Computed values

Crystal; Symmetry; Functional; Remark; Result
TbCrO4; P21/c; r²SCAN+U; -; unit-cell volume (24 atoms) 297.8 Å³
orthorhombic In3Al2N2P3; Imm2; CHGNet 0.3.0 (machine-learned potential); doubtful: it relaxed to a cell whose proportions differ from the given one's by over 8%; "unit-cell volume 386.7 Å³; number of formula units Z 2"
wurtzite cadmium oxide; -; SevenNet-l3i5 (machine-learned potential); -; unit-cell volume (Z = 2) 68.45 Å³
orthorhombic Mn5Ru intermetallic; Amm2; HSE06 hybrid DFT; doubtful: it relaxed to a cell whose proportions differ from the given one's by over 8%; unit-cell volume (12 atoms) 129.5 Å³
tetragonal Mg5CdZn2O8 (magnesium cadmium zinc oxide); P4/mmm; HSE06 hybrid DFT; -; "unit-cell volume 161.1 Å³; number of atoms in the cell 16"
cubic HoIr intermetallic; Pm-3m; DFT (PBE); -; unit-cell volume (Z = 1) 39.64 Å³
L21 Co2MnSn; -; LAK; -; "unit-cell volume (16 atoms) 227.5 Å³; volume per atom 14.22 Å³"
orthorhombic yttrium sulfide (Y2S3); Fddd; r2SCAN meta-GGA; -; unit-cell volume (80 atoms) 2082 Å³